Calculated properties

Formula; Symmetry; Method; B0 [GPa]
NiAs-type PtSn; P63/mmc; DFT (PBEsol); 148
Ba2P; Pnnm, #58; PET-OMat-S (machine-learned potential); 22
Ni11Sc3Ge4; P63/mmc, #194; r2SCAN meta-GGA; 163
C11H11BF2O3S; P-1, #2; r²SCAN+rVV10; 13